r2SCAN predicts that Mg7Sn in P-6m2 has a L* (CIELAB colour) of 94, a redness (a*) of 0.00, a b* value of 0.00 and a chroma (C*ab) of 0.00.
r2SCAN predicts that orthorhombic Ca6Ag2Ga in Fmmm, No. 69 has a L* (CIELAB colour) of 89, a redness (a*) of -6, a b* value of 22 and a chroma (C*ab) of 23.